formula; space group; method; result
AuSn2; C2/m; PET-MAD-S 1.6 (machine-learned potential); unit cell volume (12 atoms) 286.5 Å³
NaTl3; Pm-3m; DFT-PBEsol; "unit-cell volume 108.3 Å³; number of atoms in the cell 4; volume per atom 27.08 Å³"
Hf2CN; P63/mmc; DFT-r2SCAN; volume of the conventional unit cell (Z = 2) 98.56 Å³
ordered Sn0.5Ge0.5Se0.5S1.5; Pm; optB88-vdW; volume of the conventional unit cell (6 atoms) 136.9 Å³
HfPt3S6Se2; P3m1; optPBE-vdW; "unit-cell volume 258.4 Å³; number of atoms in the cell 12"
Sc2Pd3Al9; C2/c; DFT-r2SCAN; cell volume (56 atoms) 907.2 Å³
TiTaSe; P4/nmm; vdW-DF-cx; "unit-cell volume 107.5 Å³; number of formula units Z 2"
Sc2IrPdAl4; Amm2; DFT-r2SCAN; "volume of the conventional unit cell (16 atoms) 275.5 Å³; volume per atom 17.22 Å³"
NbNi8Te2; P-3; r²SCAN+rVV10; "unit cell volume 171.2 Å³; number of formula units Z 1"
RbPrSe4; P4/nbm; r²SCAN+rVV10; "unit cell volume 351.6 Å³; number of formula units Z 2"
strontium hexafluorogermanate; Fm-3m; DFT-r2SCAN; "cell volume 594.9 Å³; number of atoms in the cell 32; volume per atom 18.59 Å³"
Zr2InS; R3m; SOGGA11; "unit cell volume (hexagonal axes) 256.5 Å³; number of atoms in the cell 12"